Calculated properties

crystal	symmetry	theory	remark	result
K₃Rb₃H₄Br₂	C2, monoclinic	HSE06	-	cell volume (24 atoms) 741.7 Å³
Nb₂O₅	P2₁/m, monoclinic	MACE-MPA-0+D3(BJ) (machine-learned potential)	-	cell volume 187.5 Å³; number of formula units Z 2
LaCuSO	R3m, rhombohedral	PBEsol	-	cell volume (hexagonal axes) 264.5 Å³; number of formula units Z 3; volume per atom 22.04 Å³
As₂S₃	P-1, triclinic	PBE+D3(BJ)	-	cell volume (Z = 4) 472.9 Å³
scheelite-type LuVO₄	I4₁/a, tetragonal	PBEsol	-	cell volume 269.7 Å³; number of atoms in the cell 24; volume per atom 11.24 Å³
BaSrAl₄S₈	C222, orthorhombic	HSE06	-	cell volume (28 atoms) 693.2 Å³
Co2F7	P21	r²SCAN	-	cell volume 212.4 Å³; number of formula units Z 2
Ta₂NbSn₃Se₆	P-62m, hexagonal	MACE-MPA-0 (machine-learned potential)	-	cell volume 290.1 Å³; number of formula units Z 1
YSc2AlN4	R3m	r²SCAN	-	cell volume (hexagonal axes) 274.4 Å³; number of atoms in the cell 24
TaMoSe₄	P-6m2, hexagonal	rev-vdW-DF2	-	cell volume 127.6 Å³; number of formula units Z 1
NiAl₅	C2/m, monoclinic	EAM (force field)	-	cell volume 189.2 Å³; number of formula units Z 2
MgSnSiO5	Cc	MACE-MPA-0 (machine-learned potential)	-	cell volume 392.3 Å³; number of atoms in the cell 32
SrHCl	P4/nmm, tetragonal	LDA	-	cell volume (6 atoms) 107.7 Å³
AgSbSeS	Pnma	r2SCAN+D4	-	cell volume (16 atoms) 401.1 Å³
K2AgAuS2	P-6m2	PBEsol	-	cell volume 145.6 Å³; number of atoms in the cell 6
NbCo₃	P6₃mc, hexagonal	PBE	-	cell volume 296.9 Å³; number of atoms in the cell 24
Tl2GeF6	Fm-3m	r2SCAN+rVV10	-	cell volume (Z = 4) 594.0 Å³
Ca₂RuO₅	P2₁2₁2₁, orthorhombic	HSE06	-	cell volume (Z = 4) 399.0 Å³
Te₂SeO₉	P-3m1, trigonal	PBE	doubtful	cell volume 163.5 Å³; number of formula units Z 1
Nb₂SiN	P4/mmm, tetragonal	r²SCAN	-	cell volume 55.54 Å³; number of atoms in the cell 4
Bi₇ScMo₆O₃₀	R-3, rhombohedral	r2SCAN+U	-	cell volume (hexagonal axes, Z = 3) 1777 Å³
Al₂PAs	P3m1, trigonal	r²SCAN	-	cell volume 86.59 Å³; number of formula units Z 1
ZnTlInSnP₄	I-4, tetragonal	PBEsol+D3(BJ)	-	cell volume 375.0 Å³; number of formula units Z 2
ScAlCO	R-3m	r²SCAN	-	cell volume (hexagonal axes) 279.5 Å³; number of atoms in the cell 24